DFT results

Calculations on NaIn5Se4S4 (F-43m) with r2SCAN+rVV10 yield a heat of formation of -0.82 eV atom⁻¹. Calculations on V7O8 (C2/m) with r2SCAN+U yield a heat of formation of -2.25 eV atom⁻¹. With r2SCAN+U+rVV10, we obtain for VO2(M1) a heat of formation of -2.46 eV atom⁻¹. Experimentally, it has a formation enthalpy of -2.467 eV/atom (298 K). Calculations on EuRu4B4 (P42/n) with DFT (PBE) yield a heat of formation of -0.41 eV atom⁻¹. With r2SCAN+U, we obtain for CrTcF6 (P4/m) a heat of formation of -2.57 eV atom⁻¹. Calculations on CaRh2Sn (Fm-3m) with r2SCAN meta-GGA yield a heat of formation of -0.58 eV atom⁻¹. Calculations on AgCdGaTe3 (Cm) with HSE06+D3 yield a heat of formation of -0.34 eV atom⁻¹. Calculations on W2CSi (Pmm2) with MACE-MPA-0 (machine-learned potential) yield a heat of formation of 0.21 eV atom⁻¹. Calculations on KSnON (P3m1) with r2SCAN+rVV10 yield a heat of formation of -0.82 eV atom⁻¹. Calculations on NbW8Cr (R3m) with r2SCAN meta-GGA yield a heat of formation of 0.03 eV atom⁻¹. With r2SCANh, we obtain for cotunnite-type PbF2 a heat of formation of -2.56 eV atom⁻¹. As measured, it has a formation enthalpy of -677 kJ/mol, or -2.34 eV/atom (orthorhombic). With r2SCAN+rVV10, we obtain for BeIn2Si4As8 (I-4) a heat of formation of -0.18 eV atom⁻¹.